Calculated properties

[MACE-MPA-0 (machine-learned potential)] SrNiZnGa (R3m): min. optical phonon freq. at Γ (imag. as negative) = 57.85 cm-1
[DFT (r2SCAN)] trigonal CdZn4S5 (P3m1, #156): computed band gap of the nonpolar reference structure = 0.96 eV